Calculated properties

Mg-Ta-Mn compound MgTa2Mn (P4/mmm) by DFT-r2SCAN -> cell volume (Z = 1) 70.40 Å³
SbO2F (Cc) by r2SCANh -> volume of the unit cell (Z = 4) 198.6 Å³
Pb3SnSe2Te2 (R3m) by DFT-r2SCAN -> volume of the conventional unit cell (hexagonal axes) 757.8 Å³, number of formula units Z 3
palladium fluoride (PdF4) (I41/a) by DFT-r2SCAN -> conventional cell volume (Z = 8) 493.6 Å³
C20H10N4O2 (P-1) by rVV10 -> volume of the conventional unit cell 356.6 Å³, number of formula units Z 1, volume per atom 9.905 Å³
K4GeTe4 (P-43n) by r2SCAN+rVV10 -> unit cell volume (Z = 8) 2796 Å³
rock salt NaF (Fm-3m) by DFT-r2SCAN -> conventional cell volume 96.96 Å³, number of formula units Z 4
TaSnS3Se (Pm) by rev-vdW-DF2 -> unit-cell volume 138.2 Å³, number of atoms in the cell 6, volume per atom 23.03 Å³
Ga4P2AsSb (I-4) by PET-OMat-S (machine-learned potential) -> conventional cell volume 378.0 Å³, number of atoms in the cell 16
Ta-Pt-Ni compound TaPt2Ni (Pmmn) by rev-vdW-DF2 -> unit cell volume (8 atoms) 116.7 Å³
TlGaSeTe (P4/mbm) by MACE-MPA-0 (machine-learned potential) -> unit-cell volume 488.6 Å³, number of atoms in the cell 16
CSi3O8 (P3m1) by r2SCAN+rVV10 -> volume of the conventional unit cell (Z = 1) 179.6 Å³, volume per atom 14.97 Å³
Al2Te5 (P-1) by r2SCAN+D3(BJ) -> cell volume (Z = 1) 227.4 Å³
Na-Li-Au-Bi compound Na4LiAuBi2 (P-6m2) by DFT-r2SCAN -> conventional cell volume (8 atoms) 213.5 Å³
C4H9Cl3Sn (P21/m) by r2SCAN+rVV10 -> unit cell volume 434.5 Å³, number of formula units Z 2
RuCo2GeSi2 (P4mm) by DFT-r2SCAN -> volume of the conventional unit cell (6 atoms) 70.29 Å³